Calculated properties

triclinic C28H34N4O2 in P-1
functional: r2SCAN+rVV10
Pugh ratio (K/G): 2.71
longitudinal wave velocity: 4.16 km s⁻¹
transverse elastic wave velocity v_t: 2.07 km s⁻¹
Debye sound velocity v_D: 2.32 km s⁻¹
Debye temperature θ_D: 342 K
lower limit of lattice thermal conductivity: 1.1 W/(m K)

rhombohedral cesium dichloroiodide (10-11)/tetragonal HgCdTe2(112) [zincblende (110)] interface
functional: r2SCAN+rVV10
ideal work of separation (W_sep): 0.48 J/m²
shortest nearest-neighbor distance across the interface: 2.49 Å
interface dipole potential: 0.93 eV

monoclinic MgCa2Li4Si2N6 in C2/m, Zn_Li
functional: r2SCAN with HSE06 band edges
number of unpaired electrons per defect of charge +1: 0.00
number of unpaired electrons per defect of charge 0: 1
number of unpaired electrons per defect of charge -1: 0.00

tetragonal Ca5Ge3 in I4/mcm
functional: r2SCAN
remark: without LO-TO splitting
highest Γ-point phonon frequency: 235 cm⁻¹

monoclinic Al4Se3S3 in Cm
functional: HSE06+D3(BJ)
calculated band gap E_g: 3.02 eV

tetragonal AlCd2AgTe4 in I-42m, Cd_Al
functional: r2SCAN+rVV10, against HSE06's band edges
E_A − E_V: 0.09 eV
energy separation between the deepest defect level and the nearest band edge: 0.09 eV

trigonal Mo2AgLuO8 in P-3m1
functional: PBEsol
remark: without LO-TO splitting
highest Γ-point phonon frequency: 960 cm⁻¹

monoclinic CuDyCaTe3 in P2_1/m
functional: r2SCAN+rVV10 shifted to the HSE06 gap
long-wavelength refractive index: 2.87
ion-clamped dielectric constant: 8.23
real refractive index (589 nm): 3.34
long-wavelength birefringence: 0.123
birefringence at a wavelength of 589 nm: 0.338
photon energy hν at the 1 per micron onset of direct absorption: 1.93 eV

cubic TaBiSr2O6 in Fm-3m
functional: WC
hole effective mass (harmonic mean over directions): 0.350 m_e

orthorhombic NbSr5N5 in Pbcm
functional: r2SCAN
square root of the per-axis mean-square displacement (MSD) of Sr at 0 K: 0.041 Å
square root of the per-axis mean-square displacement (MSD) of Nb at 0 K: 0.033 Å
square root of the per-axis mean-square displacement (MSD) of N at 0 K: 0.063 Å

cubic Sb5Se8 in F-43m
functional: r2SCAN+rVV10
formation energy from the elements: -0.18 eV per atom

trigonal CV2 in P-3m1, uniaxial [0001] strain of -2.4%
functional: HISS
calculated band gap E_g: 0.00 eV
lab value: unstrained VC0.5 (alloy, orthorhombic, Pbcn): band gap 0 eV (a metal, no gap)

rhombohedral Mg2SeBr2 in R-3m
functional: r2SCAN+rVV10
m* of holes parallel to the (001) plane: 0.83 m_e

orthorhombic Ta6TiHfSi4 in Amm2
functional: mBEEF
density of states N(E) averaged over approximately E_F ± 0.4 eV: 0.559 states/eV per atom
ΔH_mix relative to HfTa3Si2 (Fmm2) and TiTa3Si2 (Fmm2): 0.380 meV per atom

monoclinic VZnO3F in P2_1/m
functional: r2SCAN
mean Zn Bader volume: 8.9 Å³
mean V Bader volume: 6.5 Å³
mean O Bader volume: 12.5 Å³
mean F Bader volume: 12.2 Å³

Sc4HfAl5 in P4/mmm
functional: r2SCAN
magnetic moment per atom: 0.00 Bohr magnetons per atom

Ti3TaSe8 in R-3m
functional: r2SCAN+rVV10
3d-projected local density of states at the Fermi level per eV per titanium atom: 0.88
5d-projected local density of states at the Fermi level per eV per tantalum atom: 1.01
4p-projected local density of states at the Fermi level per eV per selenium atom: 0.14

monoclinic Bi2AuPtSr in P2_1/m
functional: r2SCAN+rVV10
plasma energy: 3.51 eV
Fermi-surface rms average of v_F: 5.73 ×10⁵ m/s
ρ_0 × λ: 24.4 ×10⁻¹⁶ Ω m²
lowest free-carrier plasma energy: 2.22 eV
maximum plasma energy ħω_p: 4.11 eV
resistivity × MFP along the best axis: 18.0 ×10⁻¹⁶ Ω m²

tetragonal Ag4RhMg5 in P4/mmm
functional: r2SCAN
electric field gradient V_zz at Rh: 2.42 ×10²¹ V/m²
(V_xx − V_yy)/V_zz at the Rh site: 0.00

Ni3Cu4Zn in P4mm, start: r²SCAN
functional: G0W0 from r2SCAN
inelastic lifetime τ of 2 eV electrons in the G0W0 approximation: 7.1 fs
G0W0 electron inelastic scattering length at 2 eV: 8.0 nm
G0W0 hole lifetime at 2 eV: 2.6 fs
G0W0 hole inelastic mean free path at 2 eV: 0.3 nm
G0W0 electron inelastic scattering length at 5 eV: 1.9 nm

amorphous La2O3, Pt on La's site, mean over sites, Fermi level at the valence band's top, against fcc Pt and double hcp La
functional: r2SCAN
remark: the same calculation in HSE06 failed its lab check; a learned potential made the glass
E_f (q = +1): 6.51 eV
E_f (q = 0): 7.58 eV
E_f (q = -1): 8.62 eV
E_f (q = -2): 10.90 eV
E_f (q = -3): 12.47 eV

monoclinic BiGa3InNa3KSb15 in Pm
functional: AMSET without the carriers' screening of phonons (r2SCAN's bands fitted to HSE06's, with spin-orbit coupling)
AMSET-predicted Seebeck coefficient α at 600 K for 10¹⁹ cm⁻³ electron doping: -363 μV K⁻¹
inverse electron lifetime due to polar phonons in the impurity-free crystal at 600 K: 55.3 per ps
ratio of POP to total scattering rate for electrons in the pristine crystal at T = 600 K: 81 %
AMSET n-type conductivity at 600 K for n = 10¹⁹ cm⁻³: 89 S/cm

monoclinic K2HSCl in P2_1/m
functional: r2SCAN
calculated minimum direct band gap: 4.109 eV

Rb2O2 in Immm
functional: r2SCAN
ω_LO,max: 302 cm⁻¹

orthorhombic VMg2N3 in Cmc2_1
functional: r2SCAN+rVV10
shear modulus of elasticity: 55 GPa
E: 145 GPa

cubic ZrMo2(110)/orthorhombic calcium stannate (100) interface
functional: r2SCAN+rVV10
remark: this method failed a lab check: work of separation
ideal work of separation (W_sep): 3.85 J/m²

MgNi3C in Pm-3m
functional: r2SCAN
magnetic moment per atom: 0.11 Bohr magnetons per atom

antimony(0001)/gallium telluride monolayer contact
functional: r2SCAN+rVV10
work of adhesion W_adh for rigid separation: 0.210 J/m²
vertical separation d_z at the interface: 3.722 Å
work function Φ of the contact: 4.071 eV
change in vacuum level upon adsorption of the 2D material: -0.118 eV

Bi6ScNb3O18 in P1
functional: r2SCAN
calculated band gap E_g: 2.99 eV

tetragonal Rh2TeO6 in P4_2/mnm
functional: r2SCAN
linear strain along a (%) per 1% increase in volume: 0.39
linear strain along c (%) per 1% increase in volume: 0.21

monoclinic CeLa2K3O6 in C2/m
functional: r2SCAN+U
energy above the convex hull: 0.0 meV per atom
calculated density: 4.75 g/cm^3

trigonal Pt3Se4Te2 in P3m1, pressure: 1 GPa
functional: rVV10
V/N: 22.8 Å3/atom